DFT results

[HSE06] monoclinic HfO2 (space group P21/c), Sn on Hf's site next to interstitial N (remark: N_i can rearrange into a lower defect): E_b (E_F = E_v + E_g/2, positive means attraction) = 0.31 eV, E_b (neutral pair from neutral constituents, positive means attraction) = 0.27 eV
[PBEsol] KLaTa2O7 (space group P4122): V/N = 13.7 A^3/atom
[r2SCAN] YZrP (space group I4/mmm): main component V_zz of the EFG tensor at P = 0.61 ×10²¹ V/m², η of the EFG at P = 0.00
[r²SCAN+SOC] RbCrSnTe3 (space group No. 11): m_orb(Cr) for M ∥ b = 0.021 μ_B
[PBEsol] ordered Cd0.75Hg0.25Te (space group No. 160), +0.75% uniaxial strain along [1-100]: lowest zone-center optical phonon frequency (negative if imaginary) = 19.86 cm-1
[r²SCAN+SOC] RbF·H2O (space group No. 62), electrons in the conduction band: S (600 K, doping 1e+18 cm⁻³) = -496 uV/K, S (600 K, doping 1e+19 cm⁻³) = -300 uV/K, S (600 K, doping 1e+20 cm⁻³) = -125 uV/K
[r2SCAN] IrPd (space group No. 59): main component V_zz of the EFG tensor at Pd = 1.61 ×10²¹ V/m², η of the EFG at Pd = 0.66, absolute value of the nuclear quadrupole coupling constant of palladium = 25.7 MHz, highest nuclear quadrupole resonance frequency of palladium = 7.18 MHz
[r2SCAN] Na4CoIr3S8 (space group No. 166): mean Na Bader volume = 9.0 Å^3, mean Co Bader volume = 9.9 Å^3, mean Ir Bader volume = 16.2 Å^3, mean S Bader volume = 23.0 Å^3
[r2SCAN] AgCuCdSiS4 (space group No. 82), at 300 K: phonon frequency below which 50% of the heat is carried for a grain size of 100 nm = 35 cm-1, phonon frequency below which 90% of the heat is carried for a grain size of 100 nm = 74 cm-1
[r²SCAN+rVV10 with HSE06 band edges] 3R-MoSeS, samarium-for-molybdenum substitution, in the growth that favours it most (remark: further charges may be stable): energy of formation for net charge -1 with the electron chemical potential at the VBM = 4.56 eV
[r2SCAN] ThRh4B4 (space group No. 137) (remark: metallic, and in good metals electrons carry most of the heat): ratio of bulk modulus to shear modulus = 2.52, speed of sound (longitudinal) = 6.02 km/s, v_t = 3.07 km/s, v_m = 3.44 km/s, Debye temperature = 446 K, minimum lattice thermal conductivity κ_min = 1.3 W/m-K
[r²SCAN+rVV10 with HSE06 band edges] Nb(110) on BaF2(111) (fluorite structure): electron barrier height = 2.26 eV
[r2SCAN] Bi2CuSnS5 (space group No. 36), (010) surface, Bi termination above S and, on the other side, S termination above Bi: average surface energy of the two slab faces = 0.28 J/m^2, azimuthally averaged mean surface stress (tensile > 0) = -0.3 N/m
[r2SCAN] SmIrIn2 (space group No. 63): superconducting gap with the 4f electrons treated as nonmagnetic = 0.096 meV, London penetration length excluding 4f moments = 59 nm, superconducting coherence length without 4f magnetic moments = 740 nm, electronic specific heat coefficient γ including electron-phonon enhancement = 8.0 mJ/(K² mol of formula units), density of states at the Fermi level for both spins = 0.57 per eV per atom, intraband plasma frequency Ω_p = 4.1 eV
[r²SCAN+rVV10] BaLaAgTeSe2 (space group Cmcm): formation energy per atom = -1.73 eV per atom
[r²SCAN+rVV10] glassy (Ga2O3)0.213(In2O3)0.206(SnO2)0.411(ZnO)0.17 (remark: a learned potential made the glass): ρ = 6.33 g/cm3